{"compound": "InHf₃", "space_group": "Pm3̄m", "method": "PBEsol+SOC", "superconducting temperature at other mu star (0.10) [K]": 0.23, "superconducting temperature at other mu star (0.16) [K]": 0.00}
{"compound": "Ti2SbP", "space_group": "P63/mmc", "method": "PBEsol+SOC", "superconducting temperature at other mu star (0.10) [K]": 0.00, "superconducting temperature at other mu star (0.16) [K]": 0.00}
{"compound": "WTi", "space_group": "Amm2", "method": "PBEsol+SOC", "superconducting temperature at other mu star (0.10) [K]": 4.9, "superconducting temperature at other mu star (0.16) [K]": 2.1}
{"compound": "CoYGe₂", "space_group": "Cmcm", "method": "r2SCAN", "superconducting temperature at other mu star (0.10) [K]": 0.69, "superconducting temperature at other mu star (0.16) [K]": 0.00}
{"compound": "PdHf₂", "space_group": "I4/mmm", "method": "r2SCAN", "superconducting temperature at other mu star (0.10) [K]": 0.24, "superconducting temperature at other mu star (0.16) [K]": 0.00}
{"compound": "Sc3Si5", "space_group": "P-62m", "method": "r2SCAN", "superconducting temperature at other mu star (0.10) [K]": 3.4, "superconducting temperature at other mu star (0.16) [K]": 1.1}
{"compound": "Hf3Cu4Ge2", "space_group": "P-62m", "method": "PBEsol+SOC", "superconducting temperature at other mu star (0.10) [K]": 0.00, "superconducting temperature at other mu star (0.16) [K]": 0.00}
{"compound": "BiBa₂", "space_group": "I4/mmm", "method": "r2SCAN", "superconducting temperature at other mu star (0.10) [K]": 0.12, "superconducting temperature at other mu star (0.16) [K]": 0.00}
{"compound": "Os", "space_group": "P6₃/mmc", "method": "r2SCAN", "superconducting temperature at other mu star (0.10) [K]": 1.4, "superconducting temperature at other mu star (0.16) [K]": 0.27}
{"compound": "TiAu₃Te₄", "space_group": "P4̄3m", "method": "PBEsol+SOC", "superconducting temperature at other mu star (0.10) [K]": 1.1, "superconducting temperature at other mu star (0.16) [K]": 0.41}
{"compound": "CuNiSb₂", "space_group": "P3̄m1", "method": "PBEsol+SOC", "superconducting temperature at other mu star (0.10) [K]": 0.00, "superconducting temperature at other mu star (0.16) [K]": 0.00}
{"compound": "Sn₂AgLi₂", "space_group": "I4₁/amd", "method": "PBEsol+SOC", "superconducting temperature at other mu star (0.10) [K]": 0.00, "superconducting temperature at other mu star (0.16) [K]": 0.00}